Computed values

the cadmium chromium oxide CdCrO4 (C2/m, No. 12) was studied in HSE06, where its calculated band gap equals 3.77 eV.